First-principles data

LaAgO2 [P63/mmc, hexagonal], (10-11) slab, top layer a half-occupied layer of La, then O, from the bulk band edges by r2SCAN meta-GGA → E_vac − E_CBM 0.83 eV
PbBrI [Pnma], (110) surface, 10.0 Å film by HSE06 hybrid DFT → surface ionization energy 6.66 eV
hexagonal P4O10 [R3c, rhombohedral] by revTPSS → formation energy -1.96 eV/atom; vs experiment: formation enthalpy = -713.2 kcal/mol (hexagonal (H form), 298 K)
Nb3Ir on N-terminated diamond(111) by r²SCAN with HSE06 band edges (remark: this method failed its lab check) → p-type Schottky barrier 4.69 eV
MgCd3SeTe3 [Pm] by MACE-MPA-0 (machine-learned potential) → lowest Γ-point phonon frequency excluding acoustic modes (imaginary reported as negative) 26.16 cm^-1
columbite-type MgV2O6 [Pbcn, orthorhombic], (010) slab, top layer 2 O, then 2 O, 2 O and MgV2 by r2SCAN meta-GGA → occupied surface-state energy referenced to the valence band top 0.17 eV, mean in-plane tensile surface stress -0.9 N/m
Ag3In4O8 [R-3m, rhombohedral] by r2SCAN meta-GGA → formation energy -1.14 eV/atom
chalcopyrite ZnSnSb2(110)/chalcopyrite CuAlTe2(110), lattice match 3 by r²SCAN+rVV10 → work of separation W_sep 0.61 J m-2, shortest interatomic distance across the interface 2.40 Å, dipole-induced energy shift at the interface -0.08 eV